{"formula": "Yb2RuH6", "sg": "Fm-3m", "xc": "r2SCAN", "vib. entropy (50 K) [J/(mol K)]": 19.8, "vib. entropy (100 K) [J/(mol K)]": 54.9, "vib. entropy (200 K) [J/(mol K)]": 105.3, "vib. entropy (298 K) [J/(mol K)]": 144.9, "vib. entropy (600 K) [J/(mol K)]": 242.1, "vib. entropy (1000 K) [J/(mol K)]": 335.7}